Computed values

With HSE06, we obtain for magnesium beryllium sulfide (MgBe2S3) in #36 a computed least direct gap of 5.06 eV, a density of 2.30 g/cm³ and an energy above competing phases of 39 meV/atom.
With r2SCAN, we obtain for CHf4N3 in #47 a lattice constant a of 3.216 Å, a lattice constant b of 4.530 Å, a lattice constant c of 6.437 Å, a density of 13.60 g/cm³ and a mean distance to the nearest neighbour of 2.256 Å.
Calculations on the (010) surface of La4Zr3O12 in P-1 (ending in O over ZrO, from the bulk band edges) with HSE06 yield a surface ionization energy of 7.04 eV.
With r²SCAN+U, we obtain for calcium nickel tantalum oxide (Ca2NiTaO6) in #11 a volume of 11.5 Å³ per atom.